Crystal; Symmetry; Method; Result
ordered Cd0.6Hg0.2Zn0.2S; Cm, No. 8; DFT (PBEsol); "unit cell volume (20 atoms) 472.2 Å³; volume per atom 23.61 Å³"
Pb7SiC4; P3m1, No. 156; DFT (PBEsol); "unit cell volume (12 atoms) 283.3 Å³; volume per atom 23.61 Å³"
CoFe; P2_1/m, No. 11; DFT (PBEsol); "unit cell volume 44.13 Å³; number of formula units Z 2; volume per atom 11.03 Å³"
Y3NiIr; C2/m; DFT (r2SCAN); "unit cell volume 462.0 Å³; number of atoms in the cell 20"